Computed values

Ni2HfGe (Cmcm); DFT (r2SCAN); ρ × λ (worst axis): 22.9 ×10⁻¹⁶ Ω m²
Al8 Rh1 Y2 (P4/mmm); DFT (r2SCAN); ρ × λ (worst axis): 32.2 ×10⁻¹⁶ Ω m²
Al1 Co2 (Cmcm); DFT (r2SCAN); ρ × λ (worst axis): 14.2 ×10⁻¹⁶ Ω m²; spin polarisation of the current: 72 %
NbRhB3 (Cmcm); DFT (r2SCAN); ρ × λ (worst axis): 25.1 ×10⁻¹⁶ Ω m²
In1 Nd2 Ni2 (P4/mbm); DFT (r2SCAN); ρ × λ (worst axis): 19.3 ×10⁻¹⁶ Ω m²
Cu5 Sc1 Zn7 (Imm2); DFT (r2SCAN); ρ × λ (worst axis): 15.0 ×10⁻¹⁶ Ω m²
Al3 Pd1 Y3 (C2/m); DFT (r2SCAN); ρ × λ (worst axis): 56.8 ×10⁻¹⁶ Ω m²; spin polarisation of the current: 17 %
Ba2 Mg1 Te5 Y1 (Cmc2_1); r2SCAN+rVV10; ρ × λ (worst axis): 76.6 ×10⁻¹⁶ Ω m²
As4 Cu3 La2 Rh1 (P-4m2); DFT (r2SCAN); ρ × λ (worst axis): 26.5 ×10⁻¹⁶ Ω m²
Ba3 Pt2 Zn3 (Cmcm); DFT (r2SCAN); ρ × λ (worst axis): 34.8 ×10⁻¹⁶ Ω m²
Ti3Nb (Amm2); DFT (r2SCAN); ρ × λ (worst axis): 16.3 ×10⁻¹⁶ Ω m²
La3Bi2Se (Immm); r2SCAN+rVV10; ρ × λ (worst axis): 34.6 ×10⁻¹⁶ Ω m²